Calculated properties

chalcopyrite BeCN2, carriers: holes / full matrix elements in PBEsol, on HSE06's bands / hole mobility from full matrix elements: 980 cm²/(V s)